DFT results

crystal & theory & remark & result & experimental value \\
\hline
I4/mmm Tb2O2Te(103) on R-3m KErS2(10-14) & r2SCAN+rVV10 with HSE06 band edges & 4f levels left out & VBM of Tb$_2$O$_2$Te relative to KErS$_2$ 1.42 eV; CBM of Tb$_2$O$_2$Te relative to KErS$_2$ -0.01 eV & - \\
film of F$\bar{4}$3m cadmium telluride (110) on F$\bar{4}$3m indium antimonide (110) & r2SCAN+rVV10 with HSE06 band edges & - & VBM of CdTe relative to InSb -0.737 eV; CBM of CdTe relative to InSb 0.466 eV & the interface of InSb with CdTe: valence band offset 0.87 eV (in size) \\
film of P$\bar{4}$m2 AlGaAs$_2$(100) [zincblende (110)] on P$\bar{4}$m2 AlInP$_2$(112) [zincblende (110)], fit 3 & hybrid DFT (HSE06) & not checked against measurements & VBM of AlGaAs$_2$ relative to AlInP$_2$ 0.40 eV; CBM of AlGaAs$_2$ relative to AlInP$_2$ -0.02 eV & - \\
film of R$\bar{3}$m Bi$_2$Te$_2$S(0001) on P6$_3$/mmc boron nitride (0001) & r2SCAN+rVV10 with HSE06 band edges & - & VBM of Bi$_2$Te$_2$S relative to BN 1.44 eV; CBM of Bi$_2$Te$_2$S relative to BN -3.84 eV & - \\
film of F$\bar{4}$3m beryllium telluride (110) on P$\bar{4}$m2 Ga$_2$AsP(100) [zincblende (110)], fit 3 & r2SCAN+rVV10 with dielectric-dependent hybrid r2SCAN band edges & this method missed its lab check & VBM of BeTe relative to Ga$_2$AsP -0.21 eV; CBM of BeTe relative to Ga$_2$AsP 0.67 eV & - \\
film of I$\bar{4}$2d copper gallium telluride (110) on F$\bar{4}$3m aluminum antimonide (110) & hybrid DFT (HSE06) & - & VBM of CuGaTe$_2$ relative to AlSb 0.03 eV & - \\
film of Cmcm calcium sulfate (001) on Fd$\bar{3}$m silicon(110), fit 2 & r2SCAN+rVV10 with HSE06 band edges & - & VBM of CaSO$_4$ relative to Si -4.01 eV; CBM of CaSO$_4$ relative to Si 3.09 eV & - \\
film of P$\bar{3}$m1 magnesium bromide (0001) on Fd$\bar{3}$m silicon(111) & r2SCAN+rVV10 with HSE06 band edges & - & VBM of MgBr$_2$ relative to Si -2.85 eV; CBM of MgBr$_2$ relative to Si 1.49 eV & - \\
P63mc GaN(10-10) on I-42m Zr3GeO8(001) & r2SCAN+rVV10 with HSE06 band edges & - & VBM of GaN relative to Zr$_3$GeO$_8$ 2.16 eV; CBM of GaN relative to Zr$_3$GeO$_8$ -0.354 eV & - \\
film of R$\bar{3}$m Sr$_3$P$_2$O$_8$(01$\bar{1}$2) on F$\bar{4}$3m aluminum antimonide (110) & r2SCAN+rVV10 with HSE06 band edges & - & VBM of Sr$_3$P$_2$O$_8$ relative to AlSb -3.36 eV; CBM of Sr$_3$P$_2$O$_8$ relative to AlSb 2.62 eV & - \\
film of C2/c neodymium metaborate (10$\bar{1}$) on I4/mmm tin(IV) fluoride (001) & r2SCAN+rVV10 with HSE06 band edges & 4f levels left out & VBM of NdB$_3$O$_6$ relative to SnF$_4$ 4.32 eV; CBM of NdB$_3$O$_6$ relative to SnF$_4$ 6.22 eV & - \\
P-3m1 CaI2(0001) on P-3m1 Pd3P2S8(0001) & r2SCAN+rVV10 with HSE06 band edges & - & VBM of CaI$_2$ relative to Pd$_3$P$_2$S$_8$ 0.214 eV; CBM of CaI$_2$ relative to Pd$_3$P$_2$S$_8$ 1.97 eV & - \\